DFT results

- Sm3GaC (space group Pm-3m): r²SCAN bulk modulus B 73 GPa
- Lu2MgTe4 (space group Fd-3m): r²SCAN bulk modulus B 45 GPa
- Ca4GeS5 (space group I4): GGA-PBEsol bulk modulus B 59 GPa
- La6Ir2PtAu3 (space group C2/m): r²SCAN bulk modulus B 66 GPa